DFT results

NbH (Cmme); r2SCAN meta-GGA; net magnetic moment 0.00 μB per formula unit